First-principles data

formula, symmetry, case, experiment, method, remark, result
YMgCu4, F-43m, -, -, "r2SCAN, harmonic", -, ratio of the lowest phonon gap's upper edge to its lower (1 if there is no gap) by r2SCAN 1; zero-point energy by r2SCAN 29.7 meV per atom; vibrational entropy at 298 K by r2SCAN 201.6 J/(mol K)
PdGaSn, R3m, -, -, PBEsol+DMFT, -, electronic heat capacity coefficient γ 2.724 mJ/(mol K²)
orthorhombic Sc8RuSn2, Immm, -, -, r²SCAN, -, energy above hull 41 meV/atom; cohesive energy 4.56 eV/atom; states at Fermi level 0.74 per eV per atom; unenhanced Sommerfeld coefficient 19.2 mJ/(mol K²); density 4.73 g/cm³; formation energy with spin-orbit coupling -0.468 eV/atom
tetragonal La6PdAu, I4/mmm, -, -, r²SCAN, -, energy above hull 82 meV/atom; cohesive energy 4.27 eV/atom; states at Fermi level 1.15 per eV per atom; unenhanced Sommerfeld coefficient 21.68 mJ/(mol K²); density 7.79 g/cm³; formation energy with spin-orbit coupling -0.381 eV/atom
rhombohedral Sr8Ir4CoCu3, R3m, -, -, PBEsol+DMFT, -, electronic heat capacity coefficient γ 67.09 mJ/(mol K²)
rhombohedral Fe2VAl, R3m, -, -, "r2SCAN, harmonic, at constant volume", -, harmonic heat capacity at 298 K by r2SCAN 84.4 J/(mol K)
monoclinic Tl3Mn2ZrSe6, C2/m, -, -, r2SCAN+rVV10, -, energy above hull 20 meV/atom; cohesive energy 3.90 eV/atom; states at Fermi level 0.31 per eV per atom; unenhanced Sommerfeld coefficient 8.8 mJ/(mol K²); density 7.21 g/cm³; formation energy with spin-orbit coupling -0.852 eV/atom
trigonal Sc2Pd3Ga, P-3m1, -, -, r²SCAN, -, energy above hull 24 meV/atom; cohesive energy 4.74 eV/atom; states at Fermi level 0.54 per eV per atom; unenhanced Sommerfeld coefficient 7.68 mJ/(mol K²); density 7.99 g/cm³
EuAl2Si2, P-3m1, -, -, r²SCAN, -, energy above hull 0.0 meV/atom; cohesive energy 4.14 eV/atom; states at Fermi level 0.33 per eV per atom; unenhanced Sommerfeld coefficient 3.90 mJ/(mol K²); density 4.06 g/cm³
trigonal BaSr2V3O9, P-3m1, -, -, PBEsol+DMFT, -, electronic heat capacity coefficient γ 20.49 mJ/(mol K²)
monoclinic C2H6N4NaO4P, C2/c, -, -, r2SCAN+rVV10, -, isochoric heat capacity (50 K) 41 J/(mol K); isochoric heat capacity (100 K) 90 J/(mol K); isochoric heat capacity (200 K) 160 J/(mol K); isochoric heat capacity (298 K) 212 J/(mol K); isochoric heat capacity (600 K) 310 J/(mol K); isochoric heat capacity (1000 K) 365 J/(mol K)
triclinic TaNbCN, P-1, -, -, PBEsol+DMFT, -, electronic heat capacity coefficient γ 3.208 mJ/(mol K²)
Cu3Al with 9/18 of the Cu sublattice occupied by Zn, -, -, -, r²SCAN, -, volume change on forming from the elements -4.24 %; heat of formation -0.133 eV/atom; energy above competing phases 0.027 eV/atom
tetragonal Ag2Rh5, I4/mmm, -, -, PBEsol+DMFT, -, electronic heat capacity coefficient γ 24.115 mJ/(mol K²)
AgCo5S8, F-43m, -, -, r²SCAN, -, energy above hull 20 meV/atom; cohesive energy 4.05 eV/atom; states at Fermi level 0.32 per eV per atom; unenhanced Sommerfeld coefficient 10.4 mJ/(mol K²); density 4.97 g/cm³
orthorhombic CsK2AuO2, Pnma, -, -, r²SCAN, -, vibrational entropy (50 K) 41.4 J/(mol K); vibrational entropy (100 K) 97.8 J/(mol K); vibrational entropy (200 K) 177.6 J/(mol K); vibrational entropy (298 K) 231.0 J/(mol K); vibrational entropy (600 K) 330.6 J/(mol K); vibrational entropy (1000 K) 405.6 J/(mol K)
CrB-type niobium monoboride (NbB), Cmcm, "ε_biax = +2.25% in the (001) plane, all other strains zero", unstrained NbB (Cmcm): Sommerfeld coefficient = 1.55 mJ/(mol K²), PBEsol+DMFT, -, electronic heat capacity coefficient γ 1.452 mJ/(mol K²)
hexagonal Co2Al5, P63/mmc, -, -, r²SCAN, -, vibrational entropy (50 K) 4.2 J/(mol K); vibrational entropy (100 K) 30.1 J/(mol K); vibrational entropy (200 K) 98.7 J/(mol K); vibrational entropy (298 K) 154.7 J/(mol K); vibrational entropy (600 K) 266.7 J/(mol K); vibrational entropy (1000 K) 354.2 J/(mol K)
hexagonal Y2Fe6Ge3, P-62m, -, -, r²SCAN, -, energy above hull 111 meV/atom; cohesive energy 4.64 eV/atom; states at Fermi level 0.55 per eV per atom; unenhanced Sommerfeld coefficient 14.2 mJ/(mol K²); density 6.82 g/cm³
hexagonal Nb4ZnAlC2, P-6m2, -, -, PBEsol+DMFT, -, electronic heat capacity coefficient γ 9.664 mJ/(mol K²)
hexagonal YPdAl, -, -, -, r²SCAN, -, energy above hull 16 meV/atom; cohesive energy 4.84 eV/atom; states at Fermi level 0.66 per eV per atom; unenhanced Sommerfeld coefficient 4.68 mJ/(mol K²); density 6.19 g/cm³
Li5Sr3Ag2, P4/mbm, -, -, "r2SCAN, harmonic", -, ratio of the lowest phonon gap's upper edge to its lower (1 if there is no gap) by r2SCAN 1.63; zero-point energy by r2SCAN 29.4 meV per atom; vibrational entropy at 298 K by r2SCAN 385 J/(mol K)
amorphous HfO2/In2O3-doped ZnO (19.8 mol% HfO2 and 4.2 mol% In2O3), -, -, -, r2SCAN+rVV10, a learned potential made the glass, vibrational entropy at 300 K 2.80 k_B per atom; zero-point energy 59.1 meV/atom
monoclinic K3Ag2PuBr9, C2/m, -, -, r2SCAN+U, -, energy above hull 53 meV/atom; states at Fermi level 0.39 per eV per atom; unenhanced Sommerfeld coefficient 13.8 mJ/(mol K²); density 4.29 g/cm³; states at Fermi level with spin-orbit coupling 0.39 per eV per atom